DFT results

Task: estimate the r2SCAN+rVV10 result for Na5AgAs2 [P63/mmc].
Answer: calculated bandgap 0.72 eV

Q: What does DD-RSH-CAM give for lithium incorporated on the magnesium sublattice (Li(Mg)) in magnesite (magnesium carbonate) (remark: further charges may be stable)?
A: The acceptor ionization energy (−1/0) is 2.68 eV and the charge-state transition level (−1/0) under the CBM is 7.46 eV.

Q: What does r2SCAN+rVV10 give for Sr2Ca2Bi2O [I4/mmm, tetragonal]?
A: The pressure derivative of the band gap is -35.8 meV/GPa, the calculated hydrostatic deformation potential of the gap (dE_g/dlnV) is 1.69 eV, the calculated derivative of the smallest direct gap with respect to ln V is 1.73 eV and the bulk modulus B is 47.1 GPa.

Q: What does r2SCAN+rVV10 give for Tl2IBr3 [Ibam, orthorhombic]?
A: The energy above hull (E_hull) is 63 meV per atom, the cohesive energy per atom is 2.39 eV per atom, the volumetric mass density is 5.54 g cm⁻³ and the formation energy E_f calculated with spin–orbit coupling (SOC) is -0.568 eV per atom.

Task: estimate the BLYP result for L12 FeNi3 [Pm-3m].
Answer: formation enthalpy -0.09 eV per atom

Q: What does DFT-r2SCAN give for Ce4N3F [Cmmm, orthorhombic] (remark: the magnetic order is undecided)?
A: The net magnetization is 0.05 μB/atom.

Q: What does r2SCAN+rVV10 with HSE06 band edges give for a LaYO3 (110)/Ba3Nb2O8 (0001) heterostructure?
A: The valence band offset (LaYO3 relative to Ba3Nb2O8) is 1.76 eV and the conduction band offset (LaYO3 relative to Ba3Nb2O8) is 1.93 eV.

Task: estimate the DFT-r2SCAN result for Cd5STe2Se2 [C2/m].
Answer: avg. distance from Se to its 6 NNs 2.891 Å and avg. distance from Te to its 6 NNs 2.994 Å